Simulation summary

Within DFT-r2SCAN, a (100) slab of Sc₂MgZr [No. 123] (terminated by half a plane of MgZr over 2 Sc) is found to have a tensile surface stress averaged over directions of 1.1 N/m.
Within DFT-r2SCAN, the (010) surface of YAgSe2 [P212121] (ending in Se over Se and YAg) is found to have a tensile surface stress averaged over directions of 0.0 N/m.
A (101̄) slab of CaBi₂O₄ [No. 12] (terminated by O over O and Bi) was studied in DFT-r2SCAN, where its tensile surface stress averaged over directions equals -0.1 N/m.
A (100) slab of Cr₃CAs [No. 63] (terminated by Cr₃CAs over Cr₃CAs) was studied in DFT-r2SCAN, where its tensile surface stress averaged over directions equals 0.3 N/m.
A (100) slab of NaAgF₄ [No. 140] (terminated by 2 F over NaAg) was studied in DFT-r2SCAN, where its tensile surface stress averaged over directions equals 0.2 N/m.
Within DFT-r2SCAN, a (0001) slab of ordered Hf₀.₂₅Zr₀.₇₅N [No. 166] (terminated by half a plane of Hf over N) is found to have a tensile surface stress averaged over directions of 0.3 N/m.
Within DFT-r2SCAN, a (110) slab of Hf₂CuGe₄ [No. 63] (terminated by Hf over Ge, Ge and Cu) is found to have a tensile surface stress averaged over directions of 0.9 N/m.
Within DFT-r2SCAN, the (101) surface of Fe2Al3 [I4/mmm] (ending in half a plane of Al over Al and Fe) is found to have a tensile surface stress averaged over directions of 1.8 N/m.
A (021) slab of ScCo₆Al₅ [No. 65] (terminated by half a plane of Sc over Co) was studied in DFT-r2SCAN, where its tensile surface stress averaged over directions equals 1.8 N/m.
The (10-1) surface of CuMg5O6 [C2/m] (ending in O over CuMg5O4) was studied in DFT-r2SCAN, where its tensile surface stress averaged over directions equals 3.2 N/m.
Within DFT-r2SCAN, a (100) slab of Rh₂P (dirhodium phosphide) [No. 225] (terminated by half a plane of P over 2 Rh) is found to have a tensile surface stress averaged over directions of 0.4 N/m.
Within r2SCAN+rVV10, a (101̄2) slab of BaAuAs [No. 194] (terminated by AuAs over 2 Ba) is found to have a tensile surface stress averaged over directions of 0.2 N/m.
A (001) slab of Ag₅InF₈ [No. 12] (terminated by half a plane of Ag over F) was studied in DFT-r2SCAN, where its tensile surface stress averaged over directions equals 0.0 N/m.
A (101̄) slab of AgBi₃O₆ [No. 10] (terminated by half a plane of Bi over 2 O) was studied in DFT-r2SCAN, where its tensile surface stress averaged over directions equals 0.2 N/m.
Within r2SCAN+U, a (101̄) slab of Bi₂NiMnO₆ (bismuth nickel manganese oxide) [No. 14] (terminated by half a plane of O over half a plane of O, O, Bi₂NiMn, O, 2 O, 2 O and O) is found to have a tensile surface stress averaged over directions of 1.3 N/m.
Within r2SCAN+rVV10, the (001) surface of CuGa2AsTe2 [I-4m2] (ending in half a plane of Cu over Te) is found to have a tensile surface stress averaged over directions of -0.1 N/m.
A (100) slab of IrSn₂ [No. 225] (terminated by half a plane of Ir over 2 Sn) was studied in DFT-r2SCAN, where its tensile surface stress averaged over directions equals -0.4 N/m.
A (001) slab of NbO₂ (niobium dioxide) [No. 141] (terminated by NbO₂ over NbO₂) was studied in DFT-r2SCAN, where its tensile surface stress averaged over directions equals 1.4 N/m.
A (100) slab of BaZrN₂ [No. 129] (terminated by BaZrN₂ over BaZrN₂) was studied in DFT-r2SCAN, where its tensile surface stress averaged over directions equals 1.4 N/m.
Within DFT-r2SCAN, the (10-10) surface of Lu2In [P63/mmc] (ending in LuIn over 2 Lu) is found to have a tensile surface stress averaged over directions of 1.5 N/m.
A (110) slab of BaSb₃ [No. 12] (terminated by Sb over Ba) was studied in r2SCAN+rVV10, where its tensile surface stress averaged over directions equals 0.1 N/m.
A (101) slab of Sc₄Ni₃Zn [No. 123] (terminated by half a plane of Ni over 2 Sc) was studied in DFT-r2SCAN, where its tensile surface stress averaged over directions equals 1.6 N/m.
A (110) slab of Ag₂SnTeSe₂ [No. 36] (terminated by half a plane of Se over Ag) was studied in r2SCAN+rVV10, where its tensile surface stress averaged over directions equals 0.0 N/m.
Within DFT-r2SCAN, the (010) surface of MgZr3PdPt2Al2 [Amm2] (ending in half a plane of MgZrPd over Al) is found to have a tensile surface stress averaged over directions of 1.5 N/m.